First-principles data

[r2SCAN+rVV10] film of hexagonal titanium diboride (0001) on t-HfO2(001): shortest interfacial contact distance = 2.06 angstrom, interface dipole = 1.07 eV
[r2SCAN with HSE06 band edges] beta-tellurium(VI) oxide, Ni at the Te position: emission FWHM at 300 K for hole capture in charge state -1 = 0.39 eV
[DFT (r2SCAN)] RbNaLi6Si2O8 in C2/m, monoclinic, (100) facet, outermost layer Rb, subsurface 2 O: E_surf = 0.66 J/m2
[PBEsol+DMFT] Ti2Cr2C3 in R-3m, rhombohedral: calculated bandgap energy = 0.00 eV
[DFT (r2SCAN)] Mn4AuAl5 in P4/mmm, tetragonal: calculated bandgap energy = 0.00 eV
[r2SCAN+rVV10 with HSE06 band edges] ordered GaSb0.5As0.5 in I-42d, tetragonal, vacant Ga site: number of unpaired electrons in the -2 charge state = 1, number of unpaired electrons in the -3 charge state = 0.00
[DFT (r2SCAN)] CoAlSi in P2_1/m, monoclinic, neutral vacant Si site, 36-atom supercell, elemental reference states: formation energy = 2.31 eV
[r2SCAN+U] NaZnMoF6 in P-31c, trigonal: largest sphere-integrated spin magnetisation = 1.76 Bohr magnetons
[vdW-DF-C09] barium metatantalate (BaTa2O6) in C2/m, monoclinic: mean atomic volume = 15.4 Å³ per atom
[DFT (r2SCAN)] KP6 in Pm-3m, cubic: crystallographic density D_x = 1.658 g/cm3, nearest-neighbor distance averaged over all atoms = 2.314 angstrom, length of lattice vector a = 6.084 angstrom, average of the 5 shortest interatomic distances from the P site = 2.723 angstrom
[DFT (r2SCAN)] CaMg2NAs in P4/mmm, tetragonal: formation energy per atom = -1.02 eV per atom
[DFT (r2SCAN)] Mg3Ir2PdIn3 in P-62m, hexagonal, Ir-193 Mossbauer data: Ir isomer shift δ (vs. Ir metal) = -0.27 mm/s
[hybrid DFT (HSE06)] V2Se5 in C2/c, monoclinic (remark: doubtful): formation energy per atom = -0.78 eV per atom
[r2SCAN+U] AlCrV2O6 in R3, rhombohedral: electron effective mass in the ab plane = 7.0 m_e, electron effective mass along c = 2.2 m_e
[DFT (r2SCAN)] HfNbCu2Sn4 in P4mm, tetragonal: shortest Cu–Sn distance = 2.61 angstrom, d_NN(Sn–Sn) = 2.89 angstrom, shortest Hf–Sn distance = 2.98 angstrom, shortest Nb–Sn distance = 2.98 angstrom
[DFT (r2SCAN)] Mg3AgIn2 in P4/mmm, tetragonal: V_zz(Ag) = 3.59 ×10²¹ V/m², asymmetry parameter η of the Ag EFG tensor = 0.00, V_zz(In) = -2.84 ×10²¹ V/m², asymmetry parameter η of the In EFG tensor = 0.00, magnitude of C_Q(In) = 53.1 MHz, position of the highest-frequency peak in the indium NQR spectrum = 8.85 MHz
[DFT (r2SCAN)] La2IrSi3 in P6/mmm: Fermi-level DOS including spin-orbit effects = 0.33 per eV per atom, binding energy per atom relative to free atoms (SOC included) = 5.66 eV per atom
[DFT (PBEsol)] Hf2Co6B in P4/mmm, tetragonal, neutral antisite Co on the Hf sublattice, 36-atom supercell, elemental reference states: formation energy = 2.65 eV
[DFT (r2SCAN)] B3AsO6 in C2/c, monoclinic: distance to the convex hull = 92 meV atom⁻¹, cohesive energy E_c = 5.98 eV per atom, crystallographic density D_x = 3.30 g/cm3
[r2SCAN+rVV10] Rb4Tl3AgCl8 in R-3m, rhombohedral: V_zz(Tl) = 4.12 ×10²¹ V/m², asymmetry parameter η of the Tl EFG tensor = 0.78, V_zz(Ag) = 0.93 ×10²¹ V/m², asymmetry parameter η of the Ag EFG tensor = 0.38
[DFT (r2SCAN)] Co3Ag2Al in C2/m, monoclinic: magnetic moment per atom = 0.89 μB/atom
[r2SCAN+rVV10] AlSb2Te2BrCl4 in C2/c: Te 5p orbital occupancy per atom = 4.0, occupied Te 5p band center relative to the valence band maximum = -2.46 eV, Br 4p orbital occupancy per atom = 5.4, occupied Br 4p band center relative to the valence band maximum = -2.46 eV, Cl 3p orbital occupancy per atom = 5.5, occupied Cl 3p band center relative to the valence band maximum = -2.87 eV
[hybrid DFT (HSE06)] SrIrZn in P-6m2, hexagonal: formation energy per atom = -0.19 eV per atom
[DFT (r2SCAN)] Y5RhSe4 in I4/mmm, tetragonal: V_zz(Rh) = 14.8 ×10²¹ V/m², asymmetry parameter η of the Rh EFG tensor = 0.00